Calculated properties

MoCo2, (001) slab, film thickness ca. 8 Å, {0001} surface in the underlying hexagonal setting, Al substitution at the outermost Co positions
functional: PBEsol+DMFT
electronic specific-heat coefficient γ: 12.048 mJ/(mol K²)

CoAl6Ge2 in P-6, -3% uniaxial strain along [11-20]
functional: PBEsol+DMFT
electronic specific-heat coefficient γ: 8.037 mJ/(mol K²)

Zr4RuAlN2 in P-6m2
functional: PBEsol+DMFT
electronic specific-heat coefficient γ: 9.832 mJ/(mol K²)

orthorhombic Cr2PtB2 in Immm, no. 71
functional: PBEsol+DMFT
remark: not the ground state
electronic specific-heat coefficient γ: 13.675 mJ/(mol K²)